DFT results

Task: estimate the r²SCAN+rVV10 with HSE06 band edges result for the HfSi$_2$(021)/MgO(100) interface (remark: this method failed a lab check: a barrier's change between two metals on one substrate).
Answer: Schottky barrier height for electrons 3.30 eV and Schottky barrier height for holes 3.39 eV